First-principles data

compound, space group, method, remark, result
Cd3Mn5O12, "P1, triclinic", GGA-PBE, -, total spin moment 1.0 μB/formula unit
ZrTiN2, "P-6m2, hexagonal", GGA-PBEsol, -, total spin moment 0.46 μB per formula unit
Co2Sb3, "R-3c, rhombohedral", r²SCAN, -, magnetic moment 0.72 μB per formula unit
FePtB, "Cm, monoclinic", GGA-PBEsol, another spin order may be lower, net magnetic moment 2.31 μB/formula unit
AgBiO2, "Pca2_1, orthorhombic", HSE06+D3, -, total spin moment 0.00 μB/formula unit
In2CeAs2, P-3m1, PW91, -, total magnetic moment per formula unit 0.00 μB
ZrVFe4, "F-43m, cubic", r²SCAN, -, total magnetic moment per formula unit 5.91 Bohr magnetons
NiCoAl, "Cmcm, orthorhombic", PBEsol+SOC, another spin order may be lower, magnetic moment per formula unit 1.47 μB
Mg3Mo7O24, R3, r²SCAN+U, -, total spin moment 0.00 μB per formula unit
Nb2VS6, "P-31m, trigonal", GGA-PBEsol, "doubtful: the run may have ended in a false, metastable or unconverged electronic or spin state", magnetic moment 0.00 μB/formula unit
Be2TeSe, "P-4m2, tetragonal", r²SCAN, -, total magnetic moment 0.00 μB per formula unit
PaFe4P12, "Im-3, cubic", r²SCAN, -, magnetic moment 1.00 μB per formula unit
GeIBr, Pnma, r²SCAN+rVV10, -, magnetic moment 0.00 μB per formula unit
Nb2V3Si, "P6_3/mmc, hexagonal", r²SCAN, -, total magnetic moment per formula unit 0.00 μB
Ba2La2ZnW2O12, "R-3, rhombohedral", r²SCAN, -, magnetic moment 0.00 μB per formula unit
Ru2Co2Cu, "I4mm, tetragonal", rVV10, another spin order may be lower, magnetic moment per formula unit 0.73 μB
Ce2Pd21Si6, "Fm-3m, cubic", r²SCAN, -, magnetic moment 1.66 μB/formula unit
CaCu5-type YCu5, "P6/mmm, hexagonal", r²SCAN, -, total magnetic moment per formula unit 0.00 Bohr magnetons
SmTe2, P4/nmm, r²SCAN+rVV10, 4f moments left out, net magnetic moment 0.00 μB per formula unit
FeMn3Al4, "P4/mmm, tetragonal", r²SCAN, -, net magnetic moment 8.56 μB per formula unit
Rb2HgVCl6, "P-3m1, trigonal", r²SCAN+U, -, magnetic moment 0.00 μB/formula unit
ZrIr3Si2, "C2/m, monoclinic", r²SCAN+rVV10, -, net magnetic moment 0.00 μB per formula unit
NiZr7Te14, "P3, trigonal", r²SCAN, -, total spin moment 0.00 μB per formula unit
Ta2WCP, "Cmcm, orthorhombic", r²SCAN, -, magnetic moment 0.00 μB per formula unit
Na2Ag2Br3Cl, "P4/mmm, tetragonal", r²SCAN, -, total spin moment 0.00 μB per formula unit
Mo6Co7, R-3m, GGA-PBE, -, net magnetic moment 2.03 μB/formula unit
FePtNi2, "P-6m2, hexagonal", DFT-LDA, another spin order may be lower, total magnetic moment per formula unit 4.11 μB
MnFe2Si, Fm-3m, DFT-LDA, other calculations of this phase find no net moment, total spin moment per formula unit 2.99 μB
BaAg2PbS4, "I222, orthorhombic", r²SCAN, -, magnetic moment 0.00 μB per formula unit
Hf3ZrO8, I-42m, HSE, -, magnetic moment 0.00 μB/formula unit
Nb6Zn7, R-3m, r²SCAN, -, total magnetic moment 0.00 μB per formula unit
NiTiO3, "C2, monoclinic", r²SCAN+U, -, magnetic moment 0.00 μB/formula unit